Simulation summary

crystal, space group, case, method, result
tetragonal Pd15CuZn4, P4/mmm, -, DFT-r2SCAN, unscreened intraband plasma energy 5.56 eV; lowest principal unscreened plasma frequency 5.43 eV; localized surface plasmon resonance quality factor −ε_1/ε_2 at 633 nm 0.54; fraction of incident sunlight absorbed by an opaque specimen 29 %; VLT (10 nm film) 25 %; width of the energy range where the principal components of Re ε differ in sign 0.00 eV
cubic CaSe2, Pa-3, -, "r²SCAN with the gap of HSE06, with independent particles", extinction coefficient κ of the film at a wavelength of 193 nm 1.19; thin-film refractive index (n) at λ = 193 nm 2.04
orthorhombic YOS, Cmce, -, DFT-r2SCAN, conduction-band effective mass along c 0.38 m₀; electron effective mass along the b axis 0.38 m₀; m_e*[100] 25 m₀
monoclinic Sr3UO6, P2_1/c, -, DFT-r2SCAN, elastic constant C46 -5.2 GPa
Sc5Ir4Pd, P4/mmm, 193Ir Mössbauer spectrum, DFT-r2SCAN, average isomer shift relative to Ir metal 1.28 mm/s
orthorhombic NaPtPb2, Cmcm, -, revTPSS, ρ_calc 10.63 g/cm^3; DOS(E_F) 0.36 per eV per atom
monoclinic Sr2SmSbO6, P2_1/c, electron trapped by its own lattice distortion, DFT-r2SCAN, E_trap 0.70 eV; trap level below the conduction band edge 2.14 eV; energy cost of the lattice distortion 1.44 eV; hopping barrier 0.51 eV
rhombohedral ordered W1.5Mo1.5Al, R32, -, DFT-PBEsol, calculated E_gap 0.00 eV
rhombohedral Cs2AgGa3F12, R-3m, -, DFT-r2SCAN, principal EFG component V_zz at the Cs site -2.27 ×10²¹ V/m²; asymmetry parameter of the electric field gradient at Cs 0.00; unsigned quadrupole coupling constant (QCC) of Cs 0.188 MHz; highest Cs NQR frequency 0.040 MHz; principal EFG component V_zz at the Ag site 4.10 ×10²¹ V/m²; asymmetry parameter of the electric field gradient at Ag 0.00
(10-10)-oriented wurtzite MgTe surface, -, -, DFT-r2SCAN, VBM depth below vacuum 6.08 eV
triclinic C20H34N2NiO4P2S4, P-1, -, r²SCAN+rVV10, principal EFG component V_zz at the N site -6.23 ×10²¹ V/m²; asymmetry parameter of the electric field gradient at N 0.12; unsigned quadrupole coupling constant (QCC) of N 3.08 MHz; highest N NQR frequency 2.40 MHz; principal EFG component V_zz at the Ni site -3.56 ×10²¹ V/m²; asymmetry parameter of the electric field gradient at Ni 0.38
trigonal Ba2Pd4InSn, P-3m1, -, DFT-r2SCAN, worst-axis resistivity scaling figure of merit ρ_0 × λ 186 ×10⁻¹⁶ Ω m²
Mg6Ag2Zn, P-3m1, -, DFT-r2SCAN, shear modulus 24.0 GPa; Young's modulus E 62.8 GPa; Poisson's ratio ν 0.31; ρ_calc 4.12 g/cm^3; inverse volume compressibility 54.3 GPa; universal elastic anisotropy index 4.9
Sc2MgN, P63/mmc, -, DFT-r2SCAN, formation enthalpy -1.07 eV/atom
rhombohedral Fe3GaAl, R-3m, -, DFT-r2SCAN, calculated E_gap 0.00 eV
orthorhombic (O2)ZrF5, Cmmm, -, DFT-HSE06, electronic contribution to the dielectric constant 3.87; n 1.97; double refraction 0.956; below-gap reflectance 0.106; electronic contribution to the polarizability 13.0 Å³ per formula unit